Simulation summary

- Al5 Nb1 Ti2 (I4/mmm): SCAN+rVV10 (remark: doubtful: it includes the strain energy of another functional's geometry) formation energy per atom -0.43 eV per atom
- Ca2Cu2Ga (Immm): PBEsol formation energy per atom -0.28 eV per atom
- Cu2 F9 K3 Li1 (P-3m1): r2SCAN formation energy per atom -2.54 eV per atom
- O4 Se2 Sr1 V2 (P-1): r2SCAN formation energy per atom -2.23 eV per atom
- LaPdPb (P-62m): HSE06 (remark: doubtful: it includes the strain energy of another functional's geometry) formation energy per atom -0.96 eV per atom
- ZrSb (P213): r2SCAN formation energy per atom -0.81 eV per atom
- Al2 As1 Ga3 P4 (R3m): r2SCAN formation energy per atom -0.59 eV per atom
- YScV2O8 (I-4m2): r2SCAN formation energy per atom -3.20 eV per atom
- V7Te (Pm-3): r2SCAN formation energy per atom -0.10 eV per atom
- Ga1 In1 Sn2 (P4/mmm): r2SCAN formation energy per atom 0.16 eV per atom
- O12 Ti6 W1 (R-3): HSE06 formation energy per atom -2.85 eV per atom
- Cu1 Mg1 P1 (P-62m): PET-OMAD-S (machine-learned potential) formation energy per atom -0.46 eV per atom
- Cl2 F1 Mn1 Rb1 (P4/mmm): r²SCAN+U formation energy per atom -2.29 eV per atom
- Au2 Ca3 Pd1 Sn3 (P-62m): r2SCAN formation energy per atom -0.80 eV per atom
- S1 Se7 Sn3 Zr1 (Cm): rVV10 formation energy per atom -0.57 eV per atom
- LuxSc1−xAg4 (x = 0.75) (I4/m), random solid solution: r2SCAN formation energy per atom -0.20 eV per atom